Task: estimate the r2SCAN+SOC result for RbGaCr2O8 (C2/m).
Answer: bandgap (r2SCAN, SOC included) 2.66 eV

Task: estimate the r2SCAN result for Sr2NiAsN (P4/mmm).
Answer: bare intraband plasma frequency ħω_p 4.29 eV, smallest principal Drude plasma energy ħω_p 1.16 eV, energy of the lowest plasmon mode 3.24 eV, interband threshold energy E_ib 0.46 eV, extent of the optically clear region above the plasmon energy 0.00 eV and opaque-surface solar absorptance α_sol 55 %

Task: estimate the HSE06+D3 result for SiGeS4 (P-3m1) (2 + 2 superlattice).
Answer: computed energy gap 1.5 eV

Q: What does r2SCAN+rVV10 give for KIBr4 (I4/mcm)?
A: The average volume of potassium atoms by Bader partitioning is 20.8 Å^3, the average volume of iodine atoms by Bader partitioning is 30.1 Å^3 and the average volume of bromine atoms by Bader partitioning is 38.2 Å^3.

Task: estimate the HSE06 result for a molybdenum-for-tungsten substitution in a-WO (atomic ratio W:O = 25:75) (mean over sites) (remark: this method failed its lab check; a learned potential made the glass).
Answer: E(+/0) - E_VBM 0.88 eV, donor ionization energy (+/0) 2.89 eV, acceptor ionization energy (0/-) 3.26 eV, E_CBM - E(0/-) 0.51 eV, E(-/2-) - E_VBM 3.58 eV and E_CBM - E(-/2-) 0.19 eV

Task: estimate the r2SCAN result for the Mg-V-Fe compound MgVFe4 (F-43m).
Answer: electric field gradient (EFG) V_zz at magnesium nuclei 0.00 ×10²¹ V/m², electric field gradient (EFG) V_zz at vanadium nuclei 0.00 ×10²¹ V/m², electric field gradient (EFG) V_zz at iron nuclei -10.2 ×10²¹ V/m² and (V_xx − V_yy)/V_zz at the Fe site 0.00

Q: What does HSE06+BSE give for C8H18As2O4 (C2/m) (at 2 GPa)?
A: The ground-state direct-exciton binding energy is 3.101 eV and the lowest dipole-allowed exciton energy is 4.310 eV.

Q: What does r2SCAN give for Na2Cd(SeO4)2·2H2O (P21/c)?
A: The H–O nearest-neighbor distance is 0.98 Å, the Se–O nearest-neighbor distance is 1.63 Å, the Cd–O nearest-neighbor distance is 2.26 Å and the Na–O nearest-neighbor distance is 2.36 Å.

Q: What does r2SCAN give for lanthanum nickel phosphide (La12Ni6P) (Im-3)?
A: The absorptive part of the interband relative permittivity at 3 eV is 13 and the absorptive part of the interband relative permittivity at 5 eV is 5.7.

Q: What does r2SCAN+U give for Y2MnSnO6 (R3) (at 300 K)?
A: The phonon frequency at which cumulative κ_lat reaches 50% of the total is 59 cm^-1 and the phonon frequency at which cumulative κ_lat reaches 90% of the total is 158 cm^-1.

Task: estimate the r2SCAN result for yttrium rhodium telluride (YRhTe) (F-43m) (at 300 K).
Answer: percentage ratio of third-order to harmonic forces under classical thermal sampling 16, 4ph percentage of the scattering rate of heat-carrying modes 12 and Wigner coherence term as a percentage of total κ_L 1

Q: What does r2SCAN+rVV10 shifted to the HSE06 gap give for C3H7NO2 (Pna21)?
A: The RI at 589 nm (along a) is 1.57, the real part of the refractive index for E ∥ b at 589 nm is 1.63 and the refractive index n in the crystallographic c direction at λ = 589 nm is 1.59.